{"formula": "TiMo4Ru", "sg": "C2/m", "xc": "PBEsol+DMFT", "electronic heat capacity coefficient γ [mJ/(mol K²)]": 12.558}
{"formula": "tetragonal Au5ScY4", "sg": "P4/mmm, #123", "xc": "r2SCAN", "energy above hull [meV/atom]": 41, "cohesive energy [eV/atom]": 4.66, "states at Fermi level [per eV per atom]": 0.53, "unenhanced Sommerfeld coefficient [mJ/(mol K²)]": 12.5, "density [g/cm³]": 10.32, "formation energy with spin-orbit coupling [eV/atom]": -0.927}
{"formula": "tetragonal P2ScTiV2", "sg": "I4mm, #107", "xc": "PBEsol+DMFT", "electronic heat capacity coefficient γ [mJ/(mol K²)]": 6.594}
{"formula": "Ca5N2Se2", "sg": "C2/m", "xc": "r2SCAN", "isochoric heat capacity (50 K) [J/(mol K)]": 47.7, "isochoric heat capacity (100 K) [J/(mol K)]": 118.8, "isochoric heat capacity (200 K) [J/(mol K)]": 181.8, "isochoric heat capacity (298 K) [J/(mol K)]": 202.5, "isochoric heat capacity (600 K) [J/(mol K)]": 218.7, "isochoric heat capacity (1000 K) [J/(mol K)]": 222.3}